DFT results

formula & space group & system & method & linear thermal expansivity at 300 K by molecular dynamics using a universal machine-learned force field [ppm/°C] \\
\hline
Cs$_{2}$ZnCl$_{2}$F$_{2}$ & Pnma & temperature: 800 & PET-MAD, by classical dynamics at 300 K & 43.1 \\
Cs$_{2}$VO$_{2}$(AsO$_{4}$) & Pmc2$_{1}$ & temperature: 1200 & PET-MAD, by classical dynamics at 300 K & 39.3 \\
LiYF4 & I41/a & temperature: 1200 & PET-MAD, by classical dynamics at 300 K & 17.1 \\
La2SiBr2 & C2/m & temperature: 1200 & PET-MAD, by classical dynamics at 300 K & 13.9 \\